Formula & Space group & Method & Result \\
\hline
Pb5SnS5Se & Pm & PET-MAD-S 1.6 (machine-learned potential) & unit cell volume 326.1 Å³; number of formula units Z 1 \\
PdMn₇N₂ & P4/mmm & r²SCAN & volume of the unit cell 126.3 Å³; number of formula units Z 1 \\
AlCrTaC & P6̄m2 & PBEsol & cell volume V (Z = 2) 100.8 Å³ \\
NbMnGe & P-62m & MACE-MPA-0 (machine-learned potential) & unit cell volume (Z = 3) 134.7 Å³ \\
chalcopyrite cadmium germanium arsenide & - & LDA & unit-cell volume (Z = 4) 387.5 Å³ \\
TiZr₃N₄ & Pm3̄m & PBE & cell volume V 93.76 Å³; number of formula units Z 1 \\
CoSe₅ & P2/m & r²SCAN & volume of the conventional unit cell (6 atoms) 126.8 Å³ \\
RbAuSe & Cmcm & HSE06 & cell volume V (Z = 4) 414.5 Å³ \\
BaCu2Sn2 & P4/nmm & r²SCAN & volume of the unit cell (Z = 2) 235.2 Å³ \\
ordered WTe₀.₅Se₁.₅ & P3m1 & LDA & unit-cell volume (6 atoms) 125.1 Å³; volume per atom 20.85 Å³ \\
Ag3Ga2 & P-3m1 & PET-MAD-S 1.6 (machine-learned potential) & unit cell volume 94.11 Å³; number of atoms in the cell 5 \\
zinc-blende copper(I) iodide & - & PBE+D3(BJ) & cell volume (Z = 4) 216.2 Å³; volume per atom 27.02 Å³ \\
AgBaCl₆ & R3̄m & HSE06 & unit cell volume (hexagonal axes) 641.1 Å³; number of formula units Z 3 \\
Ta₃Hf₅KSb₄S₂₄ & P312 & r²SCAN & unit cell volume (37 atoms) 1088 Å³ \\
VKP & P4/nmm & r²SCAN & conventional cell volume (6 atoms) 169.1 Å³ \\
selenium (Se) & Pbam & r²SCAN+rVV10 & cell volume V (4 atoms) 98.44 Å³; volume per atom 24.61 Å³ \\
Zn₂CdMgTe₄ & P4̄2m & LDA & cell volume V 241.6 Å³; number of formula units Z 1 \\
hcp copper & - & GFN1-xTB (tight binding) & unit cell volume 28.01 Å³; number of atoms in the cell 2; volume per atom 14.00 Å³ \\
MgZnTe2 & P-4m2 & PBEsol & conventional cell volume 122.0 Å³; number of atoms in the cell 4 \\
VRbN₂ & Fd3̄m & SCAN & unit-cell volume 561.8 Å³; number of atoms in the cell 32 \\
Y4N3F3 & C2 & PBEsol & unit cell volume 308.1 Å³; number of formula units Z 2 \\
Ni₄Ti₄Si₇ & I4/mmm & r²SCAN & unit cell volume (60 atoms) 767.4 Å³ \\
Al₁₅Ga₁₆Si₂As₃₁ & R3m & r²SCANh & cell volume (hexagonal axes, Z = 3) 4347 Å³; volume per atom 22.64 Å³ \\
ZrPdGeSi & Pmn21 & PET-MAD-S 1.6 (machine-learned potential) & unit cell volume 130.4 Å³; number of atoms in the cell 8 \\
titanium carbide (TiC) & P3m1 & rVV10 & cell volume V (Z = 3) 68.69 Å³ \\
cubic lanthanum titanium trioxide & Pm3̄m & PBE & cell volume V (Z = 1) 61.87 Å³ \\
NiCa₄O₅ & R3̄m & r²SCAN+U & volume of the conventional unit cell (hexagonal axes, Z = 6) 762.6 Å³ \\
Sn3S2Te & P-3m1 & PET-MAD-S 1.6 (machine-learned potential) & unit cell volume 162.9 Å³; number of formula units Z 1 \\
Mg16RhAl12 & R3m & r²SCAN & unit cell volume (hexagonal axes) 1670 Å³; number of formula units Z 3; volume per atom 19.20 Å³ \\
RhIr₄ & I4/m & r²SCAN & unit cell volume 140.9 Å³; number of formula units Z 2 \\
Sn₄PbS₅ & R3̄m & MACE-MPA-0 (machine-learned potential) & unit-cell volume (hexagonal axes) 766.0 Å³; number of formula units Z 3 \\
GeTe₃ & P2₁/c & HSEsol & unit cell volume (16 atoms) 550.4 Å³ \\